Calculated properties

Compound & Space group & System & Theory & Result \\
\hline
Sc-Co-Ga compound Sc5Co4Ga & No. 123 & uniaxial strain ε = +0.8% along [100] & PBEsol+DMFT & electronic heat capacity coefficient γ 20.75 mJ/(mol K²) \\
terbium rhodium germanide TbRhGe & No. 62 & - & r²SCAN & energy above hull 0.0 meV/atom; states at Fermi level 0.42 per eV per atom; unenhanced Sommerfeld coefficient 3.00 mJ/(mol K²); density 9.87 g/cm³ \\